DFT results

MS-PBEl gives PdW in No. 129 a volume of the conventional unit cell of 60.94 Å³ and a number of formula units Z of 2.
DFT-PBE gives SnCu₂U in No. 194 a volume of the conventional unit cell (8 atoms) of 151.7 Å³ and a volume per atom of 18.96 Å³.
MACE-MPA-0 (machine-learned potential) gives YLuO3 in P3m1 a volume of the unit cell of 66.34 Å³ and a number of formula units Z of 1.
DFT-PBEsol gives Al₂Ga₂PSb₃ in No. 160 a conventional cell volume (hexagonal axes) of 640.9 Å³ and a number of formula units Z of 3.